Crystal & Symmetry & System & Functional & Remark & Result \\
\hline
P4/mmm TiAl(110) on Pnnm RuP2(101) & - & - & r2SCAN+rVV10 & - & shortest distance across 2.44 Å; interface dipole -0.75 eV \\
Cd$_2$BaP$_2$ & #164 & - & r2SCAN+rVV10 & - & mean Bader charge (Ba) 1.34 e; mean Bader charge (Cd) 0.55 e; mean Bader charge (P) -1.22 e \\
Al$_3$SbTe$_2$Se & #7 & substitutional magnesium impurity at the aluminum site & the study of a defect (r2SCAN+rVV10, against HSE06's band edges, with one trapped carrier's self-interaction removed) & - & defect's formation energy in mid-gap, under the growth that favours it 0.84 eV \\
Mo$_2$S$_2$SeTe & - & 2D form, +0.8% biaxial strain in its plane & r²SCAN & doubtful & electron affinity 4.54 eV \\
Pb$_2$Pd$_2$Nd & #139 & - & GGA-PBEsol & not the ground state; doubtful: the run may have ended in a false, metastable or unconverged electronic or spin state & density of states within about 0.2 eV of the Fermi level 3.948 states/eV per atom; spin polarisation near the Fermi level 83.92 % \\
Sr$_2$BaGe$_4$ & #71 & - & r²SCAN & - & quadrupole coupling size (Sr) 11.8 MHz; highest NQR line (Sr) 1.97 MHz \\
CoFeTi$_2$ & #123 & - & r²SCAN & - & site moments (Ti) -0.57 μB; site moments (Fe) 1.52 μB; site moments (Co) 1.34 μB \\
Li3NbO4 & Pmn21 & at 600 K & r²SCAN & - & cubic forces at classical thermal displacements percent of harmonic 24; four phonon percent of heat carrying phonons scattering 11; tunnelling percent of conductivity 10 \\
SrZnOTe & P63mc & - & HSE06+D3 & - & net moment 0.00 μB per atom \\
Ca2BiInS5 & Cmc21 & - & r²SCAN & - & volume 23.6 Å³ per atom \\
Ga$_2$AlZr$_6$N$_3$ & #12 & - & HISS+SOC & - & density of states within about 0.4 eV of the Fermi level 0.301 states/eV per atom \\
HfCd$_2$O$_4$ & #12 & +0.75% biaxial strain in the (001) plane & GGA-PBEsol & - & lowest optical phonon at the zone centre (negative if imaginary) 52.56 cm⁻¹ \\